{"formula": "P63/mmc Ti2AlC(0001) on I-42d MgGeP2(110)", "xc": "r2SCAN+rVV10", "shortest distance across [Å]": 2.42, "interface dipole [eV]": 0.49}
{"formula": "tetragonal MnF₂(101) covered by tetragonal Mo₃B₂(100)", "xc": "r2SCAN+rVV10", "shortest distance across [Å]": 2.08, "interface dipole [eV]": 0.23}